First-principles data

Compound & Symmetry & Theory & Result \\
\hline
Sr2LaNbO6 & R-3 & r²SCAN & unit-cell volume (hexagonal axes) 457.4 Å³; number of atoms in the cell 30 \\
AlCu & P6/mmm & PET-OMat-S (machine-learned potential) & unit cell volume (Z = 3) 91.33 Å³ \\
ZnMg$_3$Te$_4$ & Cmmm & GGA-PBEsol & cell volume V 404.7 Å³; number of formula units Z 2 \\
WSe4 & C2/c & r2SCAN+rVV10 & unit cell volume (20 atoms) 443.6 Å³ \\